SrHF (P4/nmm) by r²SCAN → total magnetic moment per atom 0.0 Bohr magnetons per atom
trigonal CsSc(SO4)2 (No. 164) by r2SCAN+rVV10 → total magnetic moment per atom 0.0 Bohr magnetons per atom
rhombohedral Li3BN2 (No. 166) by r²SCAN → total magnetic moment per atom 0.0 Bohr magnetons per atom
monoclinic Hg3Te2Br2 (No. 5) by optB86b-vdW → total magnetic moment per atom 0.0 Bohr magnetons per atom
cubic Cs2NaTlBr6 (No. 225) by r²SCAN → total magnetic moment per atom 0.0 Bohr magnetons per atom
Pb3WO6 (R3) by r2SCAN+rVV10 → total magnetic moment per atom 0.0 Bohr magnetons per atom
LaAg2In (Fm-3m) by r2SCAN+rVV10 → total magnetic moment per atom 0.0 Bohr magnetons per atom
hexagonal BaO2 (No. 194) by r²SCAN → total magnetic moment per atom 0.0 Bohr magnetons per atom